We ran r²SCAN+SOC on Sn5C (space group P-6m2) and found that its unit cell volume (Z = 2) is 342.3 Å³.

We ran PBEsol on Y4HfRh5 (space group P4/mmm, no. 123) and found that its unit cell volume is 188.8 Å³, its number of atoms in the cell is 10 and its volume per atom is 18.88 Å³.

We ran r²SCAN on MgNi5 (space group F-43m, no. 216) and found that its unit cell volume is 285.6 Å³ and its number of atoms in the cell is 24.

When BaCaScTaO6 (space group F-43m) is calculated with PBEsol, the unit cell volume (40 atoms) is 530.1 Å³.

When LuAu2Si2 (space group I4/mmm, no. 139) is calculated with r²SCAN, the unit cell volume is 179.9 Å³ and the number of formula units Z is 2.

We ran PET-OMat-S (machine-learned potential) on Y2NiZnO6 (space group C2/m) and found that its unit cell volume is 222.1 Å³ and its number of atoms in the cell is 20.

We ran PET-OMat-S+D3(BJ) (machine-learned potential) on FeB2 (space group Pnma) and found that its unit cell volume (Z = 4) is 84.57 Å³.

When perovskite LuGaO3 (space group Pnma) is calculated with r²SCAN, the unit cell volume (Z = 4) is 213.2 Å³ and the volume per atom is 10.66 Å³.

When ordered Sc0.5In0.25Al0.25N (space group P3m1, no. 156) is calculated with PET-OMAD-S+D3(BJ) (machine-learned potential), the unit cell volume is 105.6 Å³ and the number of atoms in the cell is 8.

We ran BEEF-vdW on HfAlN (space group P4/nmm, no. 129) and found that its unit cell volume is 81.28 Å³ and its number of formula units Z is 2.

When KLiBe2Bi2 (space group P-3m1, no. 164) is calculated with PBEsol, the unit cell volume is 136.9 Å³ and the number of formula units Z is 1.

We ran PET-MAD-S 1.6 (machine-learned potential) on Mg8HfZr3Pb4 (space group I4/mmm, no. 139) and found that its unit cell volume is 713.7 Å³ and its number of formula units Z is 2.

We ran HSEsol on ZnCr2Se4 (space group Fd-3m) and found that its unit cell volume is 1136 Å³ and its number of formula units Z is 8.

When Lu3ScPb2Po2 (space group R3m, no. 160) is calculated with r²SCAN, the unit cell volume (hexagonal axes, Z = 3) is 709.0 Å³.

When BaCaTc2O6 (space group Pmn21, no. 31) is calculated with r²SCAN, the unit cell volume is 249.8 Å³ and the number of formula units Z is 2.

When Ba5Pd2Ga (space group I4/mcm) is calculated with r²SCAN, the unit cell volume is 1181 Å³, the number of formula units Z is 4 and the volume per atom is 36.91 Å³.